Within r²SCAN, Ir2Ga2Si in No. 164 is found to have a 5d orbital population per Ir atom (occupied states) of 8.1, a centroid of the occupied Ir 5d PDOS (EF = 0) of -3.38 eV, a 4s orbital population per Ga atom (occupied states) of 1.0, a centroid of the occupied Ga 4s PDOS (EF = 0) of -7.59 eV, a 4p orbital population per Ga atom (occupied states) of 2.1 and a centroid of the occupied Ga 4p PDOS (EF = 0) of -4.36 eV.
Within r2SCAN with HSE06 band edges, a vacant Ag site in Ag2MgGeO4 in No. 82 (site 2c at 0 0.5 0.25, in equilibrium with the phases into which the crystal would decompose) (remark: further charges may be stable) is found to have an energy of defect formation with the Fermi level at the gap centre of 1.10 eV.
Within r²SCAN, CuMgPdO4 in No. 74 is found to have a net magnetization of 0.00 μB per atom.
K2FeNpO6 in No. 225 was studied in r2SCAN+U, where its average net Bader charge per K atom equals 0.85 e, its average net Bader charge per Fe atom equals 1.96 e, its average net Bader charge per Np atom equals 2.91 e and its average net Bader charge per O atom equals -1.09 e.
A pair made of a Sr substitutional on Hf and a vacant O site in monoclinic HfO2 was studied in PBE0 (remark: at or just beyond a band edge in HSE06), where its (2−/3−) CTL above the VBM equals 6.10 eV and its (2−/3−) CTL below the CBM equals 0.35 eV.
Ba2IrCuO6 in I4/m was studied in PBEsol+DMFT, where its largest screened d-shell local moment in the paramagnetic phase equals 0.838 μB and its highest instantaneous on-site magnetic moment of the d electrons equals 0.959 μB.
Within r2SCAN shifted to the HSE06 gap with spin–orbit coupling, TlAgTeBr6 in No. 149 is found to have a long-wavelength refractive index of 2.35, a high-frequency dielectric constant ε∞ of 5.51, an index of refraction n for 589 nm light of 2.68, a long-wavelength birefringence of 0.020, a refractive-index anisotropy at 589 nm of 0.066 and a lowest photon energy with direct absorption coefficient α_dir ≥ 1 μm⁻¹ of 2.29 eV.
Within r²SCAN, La3Co4Sn4 in No. 12 is found to have a density of states at the Fermi level with spin-orbit coupling of 0.51 per eV per atom.
stannite Cu2ZnGeTe4 (+1.5% uniaxial strain along [100], other dimensions held) was studied in HSE, where its calculated Eg (direct) equals 0.524 eV, its elastic strain energy equals 1.312 meV atom⁻¹ and its longitudinal stress in uniaxial tension (+) or compression (−) equals 1.197 GPa.
Within r2SCAN+U, Cu3AuF8 in P-1 is found to have an absolute local spin moment on Cu including SOC of 0.78 μB and an absolute local spin moment on Au including SOC of 0.53 μB.
Au3In in I4/mmm was studied in r²SCAN, where its D(EF) equals 0.29 per eV per atom.
Li2Ge2Te3 in No. 12 was studied in PET-MAD-S 1.6 (machine-learned potential), where its formation energy from the elements equals -0.44 eV/atom.